[DFT-r2SCAN] Ba2AuIn12 [P4/nbm]: energy above hull = 14 meV/atom, cohesive energy = 2.81 eV/atom, states at Fermi level = 0.34 per eV per atom, unenhanced Sommerfeld coefficient = 12.2 mJ/(mol K²), density = 7.21 g/cm³, formation energy with spin-orbit coupling = -0.399 eV/atom
[DFT-r2SCAN] Al2Si2Tb [P-3m1]: energy above hull = 0.0 meV/atom, states at Fermi level = 0.31 per eV per atom, unenhanced Sommerfeld coefficient = 3.65 mJ/(mol K²), density = 4.46 g/cm³
[DFT-r2SCAN] CoPd2Se2 [Ibam]: energy above hull = 62 meV/atom, cohesive energy = 3.85 eV/atom, states at Fermi level = 0.48 per eV per atom, unenhanced Sommerfeld coefficient = 5.60 mJ/(mol K²), density = 8.91 g/cm³
[DFT-r2SCAN] AlCo5 [Cmmm]: energy above hull = 32 meV/atom, cohesive energy = 4.68 eV/atom, states at Fermi level = 0.78 per eV per atom, unenhanced Sommerfeld coefficient = 11.04 mJ/(mol K²), density = 7.90 g/cm³
[DFT-r2SCAN] Ge3La2Zn5 [Ibam]: energy above hull = 12 meV/atom, cohesive energy = 3.22 eV/atom, states at Fermi level = 0.24 per eV per atom, unenhanced Sommerfeld coefficient = 5.7 mJ/(mol K²), density = 7.03 g/cm³
[DFT-r2SCAN] Ba2MnZrS6 [P21/c]: energy above hull = 93 meV/atom, cohesive energy = 4.79 eV/atom, states at Fermi level = 0.11 per eV per atom, unenhanced Sommerfeld coefficient = 2.6 mJ/(mol K²), density = 4.41 g/cm³
[DFT-r2SCAN] Ni4YZn [Cmmm]: energy above hull = 0.0 meV/atom, cohesive energy = 4.39 eV/atom, states at Fermi level = 0.68 per eV per atom, unenhanced Sommerfeld coefficient = 9.54 mJ/(mol K²), density = 7.86 g/cm³
[DFT-r2SCAN] HfRu2IrB [P4/mmm]: energy above hull = 4 meV/atom, cohesive energy = 7.11 eV/atom, states at Fermi level = 0.26 per eV per atom, unenhanced Sommerfeld coefficient = 3.10 mJ/(mol K²), density = 14.09 g/cm³, formation energy with spin-orbit coupling = -0.648 eV/atom
[DFT-r2SCAN] Zr6MnIn2 [P-62m]: energy above hull = 60 meV/atom, cohesive energy = 4.91 eV/atom, states at Fermi level = 0.78 per eV per atom, unenhanced Sommerfeld coefficient = 16.56 mJ/(mol K²), density = 6.93 g/cm³
[DFT-r2SCAN] BCa8Rh4 [Fd-3m]: energy above hull = 46 meV/atom, cohesive energy = 3.79 eV/atom, states at Fermi level = 0.49 per eV per atom, unenhanced Sommerfeld coefficient = 15.1 mJ/(mol K²), density = 3.90 g/cm³
[DFT-r2SCAN] In3Ir2 [P-3m1]: energy above hull = 24 meV/atom, cohesive energy = 4.52 eV/atom, states at Fermi level = 0.61 per eV per atom, unenhanced Sommerfeld coefficient = 7.15 mJ/(mol K²), density = 12.46 g/cm³, formation energy with spin-orbit coupling = -0.214 eV/atom
[DFT-r2SCAN] AgAu2Sc3 [P4/mmm]: energy above hull = 16 meV/atom, cohesive energy = 4.30 eV/atom, states at Fermi level = 0.62 per eV per atom, unenhanced Sommerfeld coefficient = 8.76 mJ/(mol K²), density = 9.02 g/cm³, formation energy with spin-orbit coupling = -0.691 eV/atom
[DFT-r2SCAN] Au2La8Ni [C2/m]: energy above hull = 34 meV/atom, cohesive energy = 4.28 eV/atom, states at Fermi level = 0.88 per eV per atom, unenhanced Sommerfeld coefficient = 22.9 mJ/(mol K²), density = 7.86 g/cm³, formation energy with spin-orbit coupling = -0.386 eV/atom
[r2SCAN+rVV10] RhZr2Te4 [C2/m]: energy above hull = 65 meV/atom, cohesive energy = 4.86 eV/atom, states at Fermi level = 0.59 per eV per atom, unenhanced Sommerfeld coefficient = 9.80 mJ/(mol K²), density = 7.53 g/cm³, formation energy with spin-orbit coupling = -0.876 eV/atom
[r2SCAN+U] Fe2O4Tm [C2/m]: energy above hull = 56 meV/atom, states at Fermi level = 0.15 per eV per atom, unenhanced Sommerfeld coefficient = 2.45 mJ/(mol K²), density = 6.64 g/cm³, net moment without 4f moments = 0.00 μB per formula unit
[DFT-r2SCAN] AlB3Sc [Cmcm]: energy above hull = 30 meV/atom, cohesive energy = 5.83 eV/atom, states at Fermi level = 0.21 per eV per atom, unenhanced Sommerfeld coefficient = 2.45 mJ/(mol K²), density = 3.50 g/cm³